First-principles data

DFT-r2SCAN gives cubic LiPd2Pb [Fm-3m] a magnetic moment of 0.00 μB per formula unit. DFT-r2SCAN predicts that tetragonal VPd2Pt [P4/mmm] has a magnetic moment of 0.00 μB per formula unit.